C15H13BrN2O (P2_1)
functional: r2SCAN + SOC
valence-band spin-splitting energy: 3 meV
conduction band spin-splitting energy: 0.00 meV